First-principles data

Hf2SnPtSe8 in P2/m was studied in r2SCAN+rVV10, where its conventional cell volume equals 297.8 Å³ and its number of formula units Z equals 1.
Within r2SCAN meta-GGA, InAcIO6 in P312 is found to have a cell volume (Z = 1) of 140.4 Å³.
Within r2SCAN meta-GGA, RbPdF3 in Pm-3m is found to have a volume of the unit cell of 79.45 Å³, a number of formula units Z of 1 and a volume per atom of 15.89 Å³.
Y2SrSi2 in P4mm was studied in GGA-PBE, where its cell volume V (Z = 1) equals 184.3 Å³.
Within r2SCAN+rVV10, BaGaSbS4 in P21/m is found to have a unit cell volume (Z = 2) of 375.8 Å³.
Sc3GaO6 in Cm was studied in GGA-PBE, where its cell volume V equals 237.8 Å³ and its number of atoms in the cell equals 20.
silica (SiO2) in Pna2_1 was studied in GGA-PBEsol, where its unit cell volume equals 158.8 Å³, its number of formula units Z equals 4 and its volume per atom equals 13.23 Å³.
Within PBEsol+D3, Au2MgCaSi in I-4m2 is found to have a unit cell volume of 197.8 Å³ and a number of formula units Z of 2.
Within DFT-LDA, cubic barium titanate is found to have a volume of the unit cell (5 atoms) of 61.14 Å³.
Within GGA-PBEsol, Ni3Te2 in P2_1/m is found to have a unit cell volume (10 atoms) of 167.2 Å³.
Within r2SCAN+U, double perovskite FeMnLa2O6 in P2_1/c is found to have a conventional cell volume of 244.4 Å³ and a number of formula units Z of 2.
Within r2SCAN meta-GGA, Sn2Sr5As6 in Pbam is found to have a unit cell volume (26 atoms) of 760.5 Å³.
Within PET-MAD-S 1.6 (machine-learned potential), C15 ScAl2 in Fd-3m is found to have a cell volume V (Z = 8) of 427.5 Å³.
Sn2Cd2AsSb3 in C2 was studied in SG4, where its unit cell volume equals 519.9 Å³ and its number of atoms in the cell equals 16.
Co2HfBSi in I4mm was studied in HSE06 hybrid DFT, where its unit cell volume (Z = 2) equals 114.3 Å³ and its volume per atom equals 11.43 Å³.
RhNiCaP2 in I-4m2 was studied in r2SCAN meta-GGA, where its conventional cell volume (Z = 2) equals 149.1 Å³.